First-principles data

r2SCAN+rVV10 predicts that V2AlC(0001) [P63/mmc] on CuRhO2(11-20) [R-3m] has a d_min (film–substrate) of 1.78 Å and an interfacial dipole shift of 0.21 eV.